Computed values

[DFT (PBEsol)] SnGeSi4O12 (C2): cell volume = 487.6 Å³, number of formula units Z = 2
[DFT (PBEsol)] CdMnSSe (R3m): cell volume (hexagonal axes, Z = 3) = 231.3 Å³
[DFT (PBEsol)] ReB (P-6m2): cell volume = 20.92 Å³, number of formula units Z = 1
[PBEsol+SOC] Hf5Hg4Al (P4/mmm): cell volume (10 atoms) = 195.0 Å³, volume per atom = 19.50 Å³
[revPBE] δ-VN: cell volume = 70.54 Å³, number of atoms in the cell = 8
[optB86b-vdW] CrB-type NbB (Cmcm): cell volume (8 atoms) = 91.86 Å³, volume per atom = 11.48 Å³
[r2SCAN meta-GGA] Na2CoO3 (Cmcm): cell volume = 340.6 Å³, number of atoms in the cell = 24
[HSE06 hybrid DFT] CsBrF (I4/mmm): cell volume = 380.7 Å³, number of atoms in the cell = 12
[r2SCAN meta-GGA] SrCaHg4 (Cm): cell volume = 322.5 Å³, number of atoms in the cell = 12, volume per atom = 26.88 Å³
[DFT (PBE)] AuCuSn2 (C2/m): cell volume (Z = 6) = 518.3 Å³, volume per atom = 21.60 Å³
[r2SCAN meta-GGA] BaSr2S3 (P-3m1): cell volume (6 atoms) = 176.2 Å³, volume per atom = 29.37 Å³
[revTPSS] HfMnP (Pnma): cell volume = 166.8 Å³, number of formula units Z = 4
[DFT (PBEsol)] GeSi3O8 (P2/m): cell volume = 99.93 Å³, number of atoms in the cell = 12
[vdW-DF2] NiSn8 (P-62m): cell volume (9 atoms) = 281.0 Å³, volume per atom = 31.22 Å³
[HSE06 hybrid DFT] ZrNiSi (Imma): cell volume (Z = 4) = 170.9 Å³
[DFT (PBEsol)] Al8O8TeSe3 (C2/m): cell volume = 613.5 Å³, number of formula units Z = 2